Crystal; Symmetry; Theory; Remark; Result
ZnMo6Si; Pm-3, no. 200; rev-vdW-DF2; -; "conventional cell volume 118.1 Å³; number of formula units Z 1"
IrThCa; Cmcm, no. 63; r2SCAN+rVV10; -; "conventional cell volume 1069 Å³; number of atoms in the cell 36"
NbTiS4; Pmma, no. 51; r2SCAN meta-GGA; -; "conventional cell volume 244.3 Å³; number of formula units Z 2"
NaNbO3; Pm-3m; DFT-LDA; -; "conventional cell volume 60.06 Å³; number of formula units Z 1"
In3Au3S3Te2Se; Cm, no. 8; GAM; doubtful: this method may have relaxed the cell to another structure than the given one; "conventional cell volume 769.7 Å³; number of atoms in the cell 24"
Ca2Au3Ga5; Ibam; r2SCAN meta-GGA; -; "conventional cell volume 799.6 Å³; number of atoms in the cell 40; volume per atom 19.99 Å³"
Fe2MnGe; Fm-3m; r2SCAN meta-GGA; -; conventional cell volume (Z = 4) 194.2 Å³
Al2In3P5; Imm2, no. 44; SevenNet-0 (machine-learned potential); -; "conventional cell volume 478.3 Å³; number of formula units Z 2"